## cubic lanthanum iron oxide
hybrid DFT (HSE06) results
remark: doubtful: it includes the strain energy of another functional's geometry
ΔE relative to P4/mbm: 54.36 meV atom⁻¹